First-principles data

Q: What does r2SCAN meta-GGA give for SrAlInSnO6 in R3, rhombohedral?
A: The maximum phonon frequency at Γ (simulation cell) is 686.9 cm^-1 and the E_mix (ref. SrIn2SnO6 and SrAl2SnO6, both R3) is -2.172 meV per atom.

Q: What does r2SCAN+rVV10 give for Si(NH3)2F4 in P21/c, monoclinic?
A: The distance to the convex hull is 0.0 meV per atom, the crystal binding energy relative to isolated atoms is 4.13 eV/atom and the mass density is 2.06 g/cm3.

Task: estimate the r2SCAN+U result for ZnMnTi2O6 in R3, rhombohedral.
Answer: root-mean-square displacement of Zn along one axis at 298 K 0.083 angstrom, root-mean-square displacement of Mn along one axis at 298 K 0.076 angstrom, root-mean-square displacement of Ti along one axis at 298 K 0.066 angstrom and root-mean-square displacement of O along one axis at 298 K 0.076 angstrom

Q: What does r2SCAN+rVV10 give for Ti5Al2C3(0001)/CdTe(110) (remark: this method failed a lab check: work of separation)?
A: The W_sep is 2.25 J/m².